First-principles data

We ran r²SCAN+rVV10 on trigonal BaZnO2(01-12) with a tetragonal BaTiO3(110) overlayer and found that its interface separation energy is 1.77 J/m2, its shortest interatomic distance across the interface is 1.89 Å and its interface dipole (ID) is -0.04 eV. We ran r²SCAN+rVV10 on orthorhombic YGe(001) with a hexagonal Cr2AlC(0001) overlayer and found that its interface separation energy is 3.04 J/m2, its shortest interatomic distance across the interface is 2.41 Å and its Φ(Cr2AlC) − Φ(YGe) is 1.50 eV. When Pa-3 PtP2(100) on I4mm Pb2ZrTiO6(110) [perovskite (100)] is calculated with r²SCAN+rVV10, the interface separation energy is 1.00 J/m2, the shortest interatomic distance across the interface is 1.64 Å and the interface dipole (ID) is 2.23 eV. We ran r²SCAN+rVV10 on cubic TaN(100) with a L12 NbRh3(100) overlayer and found that its interface separation energy is 3.61 J/m2, its shortest interatomic distance across the interface is 2.34 Å and its Φ(NbRh3) − Φ(TaN) is 1.58 eV. We ran r²SCAN+rVV10 on rhombohedral GeTe(11-20) with a tetragonal Cu2CdSiTe4(110) overlayer and found that its interface separation energy is 0.50 J/m2, its shortest interatomic distance across the interface is 2.51 Å and its interface dipole (ID) is -0.03 eV. We ran r²SCAN+rVV10 on antifluorite K2S(110) with a γ-Sr2GeSe4(010) overlayer and found that its interface separation energy is 0.476 J/m2, its shortest interatomic distance across the interface is 2.79 Å and its interface dipole (ID) is -0.161 eV. When P63/mmc VP(10-10) on I4/mmm Rb2HgO2(001) is calculated with r²SCAN+rVV10 (remark: this method failed a lab check: work of separation), the interface separation energy is 0.283 J/m2. When a Pt(111) coating on ZnO(11−20) (wurtzite structure) is calculated with r²SCAN+rVV10 (remark: this method failed a lab check: a work of adhesion's change between two substrates), the work of interfacial separation per unit area is 1.52 J/m2, the work of adhesion (capped at twice the metal surface energy) is 1.52 J/m2 and the θ_c is 106 degrees. When hexagonal MnAs(10-10) with a fcc Al(100) overlayer is calculated with r²SCAN+rVV10, the interface separation energy is 1.40 J/m2, the shortest interatomic distance across the interface is 2.44 Å and the Φ(Al) − Φ(MnAs) is -0.574 eV. When tetragonal SnO2(110) with a cubic CsF(100) overlayer, coincidence cell 2 is calculated with r²SCAN+rVV10, the interface separation energy is 0.681 J/m2, the shortest interatomic distance across the interface is 1.98 Å and the interface dipole (ID) is -1.73 eV. We ran r²SCAN+rVV10 on spinel MgIn2S4(100) with a fcc Cu(100) overlayer (remark: this method failed a lab check: work of separation) and found that its interface separation energy is 1.56 J/m2. We ran r²SCAN+rVV10 on monoclinic ZnSiO3(110) with a tetragonal TiAl3(112) overlayer (remark: this method failed a lab check: work of separation) and found that its interface separation energy is 1.42 J/m2. We ran r²SCAN+rVV10 on cubic Fe(100) with a hexagonal ZrB2(10-11) overlayer and found that its interface separation energy is 3.90 J/m2, its shortest interatomic distance across the interface is 2.06 Å and its Φ(ZrB2) − Φ(Fe) is 0.386 eV. When aragonite-type LaBO3(011) with a hexagonal perovskite Ba5Nb4O15(0001) overlayer is calculated with r²SCAN+rVV10, the interface separation energy is 1.24 J/m2, the shortest interatomic distance across the interface is 2.51 Å and the interface dipole (ID) is -0.64 eV. We ran r²SCAN+rVV10 on hexagonal Tc(10-10) with a CrB-type TaB(001) overlayer and found that its interface separation energy is 5.94 J/m2, its shortest interatomic distance across the interface is 2.04 Å and its Φ(TaB) − Φ(Tc) is -0.893 eV. We ran r²SCAN+rVV10 on orthorhombic GeS(100) with a rhombohedral YOF(0001) overlayer and found that its interface separation energy is 0.28 J/m2, its shortest interatomic distance across the interface is 2.89 Å and its interface dipole (ID) is 0.06 eV.